With r2SCAN meta-GGA, we obtain for Sr2CuO2Se (P4/mmm) a mean Bader charge (Sr) of 1.53 e, a mean Bader charge (Cu) of 1.02 e, a mean Bader charge (O) of -1.31 e and a mean Bader charge (Se) of -1.47 e.